Q: What does AFQMC on the volume (with the RPA's size correction) give for AgZn2AlO4 (space group I-42m)?
A: The bulk modulus K calculated with AFQMC is 134.2 GPa, the AFQMC equilibrium volume is 12.21 Å³ per atom and the relative change in cell volume on going from DFT to auxiliary-field QMC is 0.8 %.